Q: What does DFT-r2SCAN give for MgGa2HfO6 in R3?
A: The lowest zone-centre optic mode frequency (negative when imaginary) is 144.2 1/cm, the average high-frequency dielectric constant is 3.936, the orientationally averaged refractive index in the long-wavelength limit is 1.984 and the birefringence n∥ − n⊥ relative to the optic axis is -0.044.

Q: What does r2SCAN+SOC give for electron carriers in BaCaO8S2 in #164?
A: The maximum power factor divided by relaxation time at room temperature is 3.4 ×10¹⁰ W/(m K² s), the maximum power factor divided by relaxation time at 600 K is 9.4 ×10¹⁰ W/(m K² s) and the maximum power factor divided by relaxation time at 900 K is 16 ×10¹⁰ W/(m K² s).

Q: What does DFT-r2SCAN give for Fe2Rh3Sn in #65?
A: The largest site-resolved magnetic moment is 3.41 μ_B, the μ_0M_s is 0.00 T, the unsigned degree of spin polarisation at EF is 0.00 % and the E(lowest non-FM order) − E(FM) is -9 meV per magnetic atom.

Q: What does r2SCAN+rVV10 give for F2O2W in #9?
A: The monolayer electron affinity χ is 6.28 eV, the single-layer thickness (outermost atoms, center to center) is 3.62 Å, the bulk layer spacing d is 4.16 Å and the shortest interatomic distance between layers is 2.73 Å.

Task: estimate the DFT-HSE06 result for W2NbIr in P42/mmc.
Answer: calculated band gap Eg 0.00 eV

Q: What does DFT-r2SCAN give for dolomite C2CaMgO6 in #148 (temperature: 600 K)?
A: The lattice component of thermal conductivity (κl) is 3.5 W/(m K), the isotopically pure κph is 3.5 W/(m K), the lattice thermal conductivity at a crystallite size of 100 nm is 3.1 W/(m K), the thermal diffusivity of the lattice is 1.1 mm²/s, the isochoric volumetric heat capacity is 3.20 MJ/(m³ K) and the heat-capacity-weighted anharmonic phonon linewidth as a percentage of frequency is 4.2.

Q: What does DFT-r2SCAN give for AuCr2Pd6 in #69?
A: The d(log moment)/d(log volume) is 0.67 and the modulus of hydrostatic compression is 164 GPa.

Task: estimate the DFT-r2SCAN result for BaIr4S8 in #12.
Answer: mean Bader charge on barium atoms 1.48 e, mean Bader charge on iridium atoms 0.61 e and mean Bader charge on sulfur atoms -0.49 e

Q: What does r2SCAN+rVV10 with HSE06 band edges give for Sb_Zn in CaSb2Zn2 in #164 (under the most favorable growth conditions for the defect) (remark: further charges may be stable)?
A: The E_form (EF at midgap) is 2.00 eV.

Q: What does r2SCAN with HSE06 band edges give for Sb_Ge in chalcopyrite BeGeP2 (remark: further charges may be stable)?
A: The transition level ε(+1/0) measured from the VBM is 1.39 eV and the transition level ε(+1/0) measured down from the CBM is 0.23 eV.

Q: What does r2SCAN+rVV10 with HSE06 band edges give for P_Si in Se2Si in #14 (4e Wyckoff site, (x, y, z) = (0.34, 0.15, 0.72))?
A: The transition level ε(+1/0) measured from the VBM is 1.43 eV, the transition level ε(+1/0) measured down from the CBM is 1.66 eV, the transition level ε(0/-1) measured from the VBM is 1.82 eV and the transition level ε(0/-1) measured down from the CBM is 1.26 eV.

Task: estimate the DFT-r2SCAN result for Ir5TaTi6 in #65.
Answer: number of electrons in occupied 3d states per Ti atom 2.8, EF-referenced center of mass of the occupied Ti 3d partial DOS -2.84 eV, number of electrons in occupied 5d states per Ta atom 4.4, EF-referenced center of mass of the occupied Ta 5d partial DOS -1.95 eV, number of electrons in occupied 5d states per Ir atom 8.0 and EF-referenced center of mass of the occupied Ir 5d partial DOS -3.89 eV

Task: estimate the r2SCAN+U result for KV(HPO3)2 in Cmc21 (at 300 K).
Answer: κL along b 2.2 W/(m K)

Task: estimate the r2SCAN+rVV10 result for I7Ta3Te in #186.
Answer: electric field gradient (EFG) Vzz at tantalum nuclei -18.0 ×10²¹ V/m², electric field gradient asymmetry η at the tantalum nucleus 0.07, modulus of the tantalum nuclear quadrupole coupling e²Qq/h 1378 MHz, highest Ta NQR frequency 295 MHz, electric field gradient (EFG) Vzz at tellurium nuclei -0.114 ×10²¹ V/m² and electric field gradient asymmetry η at the tellurium nucleus 0.00

Task: estimate the DFT-r2SCAN result for CoIrPtRh in #99.
Answer: maximum spin moment within an atomic sphere 2.07 μ_B

Task: estimate the MN15-L result for AlBNP in #12 (at 10 gigapascals).
Answer: harmonic average of the effective mass of holes over crystal directions 0.580 m₀

Q: What does r2SCAN+rVV10 give for Ge–Te–S glass (46 at.% Ge, 14 at.% Te and 40 at.% S) (remark: a learned potential made the glass)?
A: The volumetric mass density is 4.09 g/cm^3.

Task: estimate the PET-MAD-S 1.6 (machine-learned potential) result for AgBa4O6Y in #63 (at 20 gigapascals).
Answer: average volume per atom 15.6 Å³/atom

Task: estimate the r2SCAN+rVV10 result for SeTaTi in #129.
Answer: calculated monolayer energy gap 0.00 eV

Q: What does DFT-PBEsol give for Co3RhSc4 in #123?
A: The crystal density is 6.380 g/cm^3, the mean NN distance is 2.679 Å, the lattice parameter a is 3.108 Å, the c is 12.38 Å and the average distance from the Rh site to its 8 nearest neighbors is 2.732 Å.

Q: What does DFT-r2SCAN give for Ag3P6Si3Sn2 in #217?
A: The crystal density is 4.90 g/cm^3, the formation energy with respect to competing phases is -50 meV/atom and the cohesive energy Ec is 3.70 eV/atom.

Q: What does DFT-r2SCAN give for Cu5Ge2MgO8 in #12?
A: The average volume per atom is 11.0 Å³/atom.

Task: estimate the DFT-r2SCAN result for MnSe4Zn3 in #215 (temperature: 600 K).
Answer: lattice component of thermal conductivity (κl) 5.5 W/(m K), isotopically pure κph 5.5 W/(m K), lattice thermal conductivity at a crystallite size of 100 nm 3.3 W/(m K), thermal diffusivity of the lattice 3.1 mm²/s, isochoric volumetric heat capacity 1.75 MJ/(m³ K) and heat-capacity-weighted anharmonic phonon linewidth as a percentage of frequency 2.9

Q: What does DFT-r2SCAN give for Ba2GaSn2 in #38?
A: The electronic density of states N(EF) with SO coupling is 0.43 per eV per atom.

Task: estimate the DFT-r2SCAN result for Zr4GaGe7 in I-4m2.
Answer: Zr 4d contribution to N(EF) in states per eV per Zr atom 0.40, Ga 4s contribution to N(EF) in states per eV per Ga atom 0.011, Ga 4p contribution to N(EF) in states per eV per Ga atom 0.15, Ge 4s contribution to N(EF) in states per eV per Ge atom 0.018 and Ge 4p contribution to N(EF) in states per eV per Ge atom 0.12

Task: estimate the DFT-r2SCAN result for Co4LaSi4 in #87.
Answer: total magnetic moment per atom 0.00 μB/atom

Task: estimate the r2SCAN+rVV10 result for Cd2ScIn5O10F2 in I212121.
Answer: modulus of rigidity 53 GPa and Young's modulus (Y) 142 GPa

Task: estimate the r2SCAN+U result for C2Na2NiO6 in #148.
Answer: distance to the convex hull 6 meV/atom and crystal density 3.34 g/cm^3

Task: estimate the r2SCAN+SOC result for Co4PdPt3 in #12.
Answer: spin magnetization μ₀M 1.02 T

Q: What does DFT-r2SCAN give for CuNb3Ru4 in #139?
A: The Nb 4d contribution to N(EF) in states per eV per Nb atom is 0.33, the Ru 4d contribution to N(EF) in states per eV per Ru atom is 0.18 and the Cu 3d contribution to N(EF) in states per eV per Cu atom is 0.081.

Q: What does SevenNet-0 (machine-learned potential) give for SrAu2In in R-3m?
A: The ΔHf is -0.62 eV/atom.

Task: estimate the DFT-r2SCAN result for As2FeMo in #26.
Answer: electric field gradient (EFG) Vzz at molybdenum nuclei 5.48 ×10²¹ V/m², electric field gradient asymmetry η at the molybdenum nucleus 0.81, modulus of the molybdenum nuclear quadrupole coupling e²Qq/h 2.92 MHz, highest Mo NQR frequency 0.796 MHz, electric field gradient (EFG) Vzz at iron nuclei -3.81 ×10²¹ V/m² and electric field gradient asymmetry η at the iron nucleus 0.68